According to r2SCAN+D3(BJ), ZrSe3 (Cmcm) (at a pressure of 1 GPa) has a longest distance from Zr to its first shell of neighbours of 2.858 Å and a change in volume of -2.635 %.